With DFT-r2SCAN, we obtain for MgIn₂S₄ (Fd3̄m) an rms vibrational amplitude of magnesium along a single axis at T = 0 K of 0.058 Å, an rms vibrational amplitude of indium along a single axis at T = 0 K of 0.041 Å and an rms vibrational amplitude of sulfur along a single axis at T = 0 K of 0.051 Å. With r2SCAN+U, we obtain for Bi₂FePd₃O₈ (P1̄) an rms vibrational amplitude of bismuth along a single axis at T = 0 K of 0.032 Å, an rms vibrational amplitude of iron along a single axis at T = 0 K of 0.040 Å, an rms vibrational amplitude of palladium along a single axis at T = 0 K of 0.032 Å and an rms vibrational amplitude of oxygen along a single axis at T = 0 K of 0.054 Å. With DFT-r2SCAN, we obtain for Rb2(H3PO4)(SeO4) (Pc) an rms vibrational amplitude of rubidium along a single axis at T = 0 K of 0.055 Å, an rms vibrational amplitude of hydrogen along a single axis at T = 0 K of 0.127 Å, an rms vibrational amplitude of phosphorus along a single axis at T = 0 K of 0.053 Å, an rms vibrational amplitude of selenium along a single axis at T = 0 K of 0.045 Å and an rms vibrational amplitude of oxygen along a single axis at T = 0 K of 0.073 Å. Calculations on TaW (Imma) with DFT-r2SCAN yield an rms vibrational amplitude of tantalum along a single axis at T = 0 K of 0.026 Å and an rms vibrational amplitude of tungsten along a single axis at T = 0 K of 0.026 Å. Calculations on Sr₃Lu₄O₉ (R3) with DFT-r2SCAN yield an rms vibrational amplitude of strontium along a single axis at T = 0 K of 0.041 Å, an rms vibrational amplitude of lutetium along a single axis at T = 0 K of 0.029 Å and an rms vibrational amplitude of oxygen along a single axis at T = 0 K of 0.059 Å. With DFT-r2SCAN, we obtain for Sr₃Ga₄O₉ (P1̄) an rms vibrational amplitude of strontium along a single axis at T = 0 K of 0.041 Å, an rms vibrational amplitude of gallium along a single axis at T = 0 K of 0.039 Å and an rms vibrational amplitude of oxygen along a single axis at T = 0 K of 0.060 Å. With DFT-r2SCAN, we obtain for LuCuS₂ (P3m1) an rms vibrational amplitude of lutetium along a single axis at T = 0 K of 0.034 Å, an rms vibrational amplitude of copper along a single axis at T = 0 K of 0.052 Å and an rms vibrational amplitude of sulfur along a single axis at T = 0 K of 0.048 Å. With DFT-r2SCAN, we obtain for MgCuP (Pnma) an rms vibrational amplitude of magnesium along a single axis at T = 0 K of 0.058 Å, an rms vibrational amplitude of copper along a single axis at T = 0 K of 0.050 Å and an rms vibrational amplitude of phosphorus along a single axis at T = 0 K of 0.048 Å.